Computed values

formula & symmetry & system & lab value & method & result \\
\hline
cubic rubidium telluride & - & -3% uniaxial strain parallel to [001] & unstrained Rb2Te (phase not stated): band gap 3.3 eV & GGA-PBE & calculated band-gap energy 1.90 eV \\
hcp rubidium & No. 194 & - & - & GGA-PBE & density of electronic states g(E) within roughly 0.2 eV on either side of the Fermi level 0.766 states/eV per atom \\
cubic HfRb$_{2}$I$_{6}$ & - & - & - & r²SCAN+rVV10 & cell volume per atom 41.9 Å³ per atom \\
sodium chloride & - & at 8 GPa & - & GGA-PBEsol & conduction-band effective mass 0.37 mₑ \\
ZnAgLaAs$_{2}$ & No. 156 & sheared by +3.6% between the [1-100] and [0001] axes & - & MACE-MPA-0 (machine-learned potential) & minimum optical phonon frequency ω$_{min}$ at the Γ point (imaginary modes negative) 59.19 cm-1 \\
Sc3RuC4 & Immm & - & - & r²SCAN & ΔH$_{f}$ -0.59 eV/atom \\
Mg8SnSi3 & Pm-3m & - & - & GGA-PBEsol & cell volume per atom 22.1 Å³ per atom \\
CoTiB$_{3}$ & No. 63 & - & - & r²SCAN & K$_{0}$ 280 GPa \\